- double perovskite Sr2CaMoO6, O-site F (F_O), site 4e at 0.36 0.23 0.05: r2SCAN with HSE06 band edges (remark: further charges may be stable) free-to-bound emission linewidth at room temperature (hole capture in charge state 0) 0.65 eV
- orthorhombic ZnSb (Pbca, No. 61), Sb-site O (O_Sb), in the growth that favours it most: r2SCAN with HSE06 band edges charge-state +1 formation energy (E_F at the VB maximum) 2.44 eV, charge-state 0 formation energy (E_F at the VB maximum) 2.36 eV, charge-state -1 formation energy (E_F at the VB maximum) 2.37 eV, charge-state -2 formation energy (E_F at the VB maximum) 2.38 eV, charge-state -3 formation energy (E_F at the VB maximum) 2.42 eV
- BaAg2HfF8 (P2/m): DFT (r2SCAN) band-gap shift per unit pressure 3.4 meV/GPa, calculated band gap volume deformation potential -0.12 eV, calculated logarithmic volume derivative of the minimum direct bandgap -0.15 eV, bulk modulus of elasticity 34.3 GPa
- ZrGeSi (Cmcm, No. 63): DFT (r2SCAN) E_f -0.65 eV atom⁻¹
- Bi3ScS6 (R-3, No. 148): r2SCAN+SOC (remark: The undoped crystal's own electrons and holes change the coefficient by 10 μV/K or more up to 10¹⁸ per cm³ at 900 K, and the second set's often at heavier doping and lower temperature too. Those values hang on the gap, and on giving electrons and holes the same relaxation time. r2SCAN usually makes a gap too narrow. HSE06 gives these bands a gap of 1.78 eV) intrinsic thermopower at 900 K with a scattering rate proportional to the density of states -321 uV/K
- Mg2AgGa2 (C2/m, No. 12): DFT (r2SCAN) ρλ product along the least favorable axis 16.0 ×10⁻¹⁶ Ω m²
- Y3Pt2Sn3 (Cmcm): DFT (r2SCAN) lightness in the CIE L*a*b* color space 73, CIELAB a* 0.00, color parameter b* 0.00, CIE 1976 a,b chroma 0.00
- Cr2IrAl2B2 (Cmmm, No. 65): r2SCAN+SOC m_orb(Cr) for M ∥ b 0.001 μ_B, m_orb(Cr) for M ∥ c 0.005 μ_B
- Sr5As2P6 (C2/m, No. 12), valence-band holes: HSE06+SOC largest ratio of power factor to scattering time at room temperature 8.8 ×10¹⁰ W/(m K² s), largest ratio of power factor to scattering time at 600 K 23 ×10¹⁰ W/(m K² s), largest ratio of power factor to scattering time at 900 K 31 ×10¹⁰ W/(m K² s)
- As2S5 (Fdd2): HSE06, on the structure from r2SCAN, of the electrons alone, at long wavelengths optical birefringence from the HSE06 hybrid functional 0.576, HSE06 refractive index 2.118 [lab value: As2S5 (amorphous): refractive index = 2.2 (at 633 nm)]
- BaB2Se4 (Cccm, No. 66), interstitial Se (Se_i): r2SCAN+rVV10 with HSE06 band edges E_ZPL (electron capture, initial charge +2) 1.79 eV, reorganization energy for electron capture by the q = +2 defect 0.64 eV, average phonon energy for electron capture in charge state +2 24 meV, lower bound on the Huang–Rhys factor S for electron capture in charge state +2 26.4, classical nonradiative multiphonon (NMP) barrier for electron capture in charge state +2 0.51 eV, E_em (radiative e⁻ capture, initial charge +2) 1.15 eV
- Zn2SeS (P3m1), interstitial H: hybrid DFT (HSE06) (+/−) CTL above the VBM 1.78 eV, (+/−) CTL below the CBM 0.88 eV